[r2SCAN+rVV10] RbAuUTe3 [Cmcm]: number of electrons in occupied 4p states per Rb atom = 6.0, VBM-referenced center of mass of the occupied Rb 4p partial DOS = -11.39 eV, number of electrons in occupied 5d states per Au atom = 9.7, VBM-referenced center of mass of the occupied Au 5d partial DOS = -4.13 eV, number of electrons in occupied 6d states per U atom = 2.5, number of electrons in occupied 5f states per U atom = 3.0
[r2SCAN+rVV10] Y₅SnTe₅ [No. 12]: C46 = -0.1 GPa
[r2SCAN+U] Na₂Mn₂Cl₃F₃ [No. 155]: electron density-of-states effective mass = 0.48 m_0, CB effective density of states at 300 K = 8.2e+18 per cm³, separation between the lowest conduction band and the next one of the same spin = 0.78 eV, hole effective mass = 9.0 m_0, hole DOS effective mass = 13 m_0, valence-band effective DOS at 300 K = 1.2e+21 per cm³
[r2SCAN + SOC] ordered GeTe₀.₅Se₀.₅ [No. 26], holes (remark: The undoped crystal's own electrons and holes change the coefficient by 10 μV/K or more up to 10¹⁹ per cm³ at 600 K and up to 10²⁰ at 900 K, and the second set's often at heavier doping and lower temperature too. Those values hang on the gap, and on giving electrons and holes the same relaxation time. r2SCAN usually makes a gap too narrow. HSE06 gives these bands a gap of 0.36 eV): maximum S²σ/τ at 300 K = 25 ×10¹⁰ W/(m K² s), maximum S²σ/τ at 600 K = 73 ×10¹⁰ W/(m K² s), maximum S²σ/τ at 900 K = 120 ×10¹⁰ W/(m K² s)
[r2SCAN] VCuAl₂ [No. 123]: mass density = 5.17 g cm⁻³, formation energy with respect to competing phases = 60 meV/atom, cohesive energy (E_coh) = 4.18 eV/atom, total DOS at the Fermi energy = 0.35 per eV per atom
[r2SCAN+U] Mg30FeNbO32 [P4/mmm]: magnetisation μ0M = 0.019 T
[r2SCAN+rVV10] AgSb₂Te₃ [No. 71]: energy width ΔE of the hyperbolic window = 0.28 eV, average interband dielectric loss factor ε″ over the 800–2500 nm band = 45
[r2SCAN] LiBaEuO3 [Cmcm]: Vzz(Li) = -0.087 ×10²¹ V/m², EFG asymmetry (Li) = 0.35, absolute value of the nuclear quadrupole coupling constant of lithium = 0.084 MHz, highest zero-field quadrupole resonance frequency of the Li nuclei = 0.043 MHz, Vzz(Ba) = -4.33 ×10²¹ V/m², EFG asymmetry (Ba) = 0.09